KLuTi2O6 (R-3) | r²SCAN+U | total magnetic moment per formula unit 0.00 μB
AgCd8 (I4/mmm) | r²SCAN | total magnetic moment per formula unit 0.00 μB
oP10-CrB4 | revTPSS | total magnetic moment per formula unit 0.00 μB
La2Bi4O9 (C2) | HSE | total magnetic moment per formula unit 0.00 μB
U3TaN4 (I4/mmm) | r²SCAN | total magnetic moment per formula unit 4.44 μB
Ti4CuNiAl6 (P-3m1) | MS1 (remark: another spin order may be lower) | total magnetic moment per formula unit 3.99 μB
PdInSn (F-43m) | r²SCAN | total magnetic moment per formula unit 0.00 μB
NpPd2Si2 (I4/mmm) | WC (remark: not the ground state) | total magnetic moment per formula unit 3.74 μB
CdIn4Sb4S (R3m) | r²SCAN+rVV10 | total magnetic moment per formula unit 0.00 μB
Na2CrVSe4 (P2/m) | r²SCAN | total magnetic moment per formula unit 5.00 μB
MnPtSb (F-43m) | GGA-PBEsol | total magnetic moment per formula unit 4.04 μB
CoPtAgAl3 (I4/mmm) | GGA-PBEsol (remark: another spin order may be lower) | total magnetic moment per formula unit 0.75 μB
MnFeO3 (C2) | r²SCAN+U | total magnetic moment per formula unit 0.00 μB
L21 Mn2VGa | PBE+D3 | total magnetic moment per formula unit 2.0 μB
AgMn2AlO4 (I-42m) | GGA-PBEsol (remark: not the ground state) | total magnetic moment per formula unit 9.99 μB
SrSm2BeO5 (P222_1) | HSE (remark: 4f moments left out) | total magnetic moment per formula unit 0.00 μB
Mg8Cd15SnS24 (P1) | r²SCANh | total magnetic moment per formula unit 0.00 μB
Li6Mg5In4Cl20 (C2/m) | r²SCAN+rVV10 | total magnetic moment per formula unit 0.00 μB
Ca2Pt3Ga (R-3m) | r²SCAN | total magnetic moment per formula unit 0.00 μB
SiOS (C2) | r²SCAN+rVV10 | total magnetic moment per formula unit 0.00 μB
CuCl2 (Pca2_1) | r²SCAN+rVV10 | total magnetic moment per formula unit 0.00 μB
VPt (Pm-3m) | BLYP | total magnetic moment per formula unit 2.25 μB
Ni3Fe (R-3m) | DFT-LDA | total magnetic moment per formula unit 4.03 μB
Bi2CrSbS6 (P2_1/m) | r²SCAN+rVV10 | total magnetic moment per formula unit 0.00 μB
Dy5Pd2In (P4/mmm) | r²SCAN (remark: 4f moments left out; the magnetic order is undecided) | total magnetic moment per formula unit 2.13 μB
TlNi2Se2 (I4/mmm) | r²SCAN | total magnetic moment per formula unit 0.00 μB
CrF2 (P21/c) | DFT-LDA (remark: in its own antiferromagnetic order) | total magnetic moment per formula unit 0.00 μB
KB5C (P3_1) | r²SCAN+rVV10 | total magnetic moment per formula unit 0.00 μB
Fe2PtNi (Pmm2) | PW91 (remark: another spin order may be lower) | total magnetic moment per formula unit 6.35 μB
Fr4MnSb2Cl12 (R-3m) | r²SCAN+U+rVV10 | total magnetic moment per formula unit 0.00 μB
MgMnCu4Zn2 (P4/mmm) | optPBE-vdW | total magnetic moment per formula unit 0.00 μB
Ho3Pt2Ga9 (Immm) | r²SCAN (remark: 4f moments left out) | total magnetic moment per formula unit 0.00 μB